Simulation summary

[a thermal average over PBEsol's bands (fitted to HSE06's, with spin-orbit coupling)] ordered LiAlTe1.5Se0.5 (No. 5), carriers: holes: hole transport effective mass m*σ from HSE06 bands = 0.714 mₑ
[a thermal average over PBEsol's bands (fitted to HSE06's, with spin-orbit coupling)] beta-BeO, carriers: holes: hole transport effective mass m*σ from HSE06 bands = 1.679 mₑ
[a thermal average over PBEsol's bands (fitted to HSE06's, with spin-orbit coupling)] BaGaSbO (Pmn21), carriers: holes: hole transport effective mass m*σ from HSE06 bands = 0.311 mₑ